Computed values

DFT (r2SCAN) predicts that ε′-FeH has a unit-cell volume (Z = 4) of 54.56 Å³.
DFT (r2SCAN) predicts that Y6RhO12 [R-3] has a unit cell volume (hexagonal axes, Z = 3) of 765.5 Å³ and a volume per atom of 13.43 Å³.
DFT (PBEsol) gives MgZnSeTe [P3m1, No. 156] a unit-cell volume (4 atoms) of 109.1 Å³.
r2SCAN+rVV10 predicts that CaAgAs [P6̄2m, No. 189] has a unit cell volume of 190.3 Å³ and a number of atoms in the cell of 9.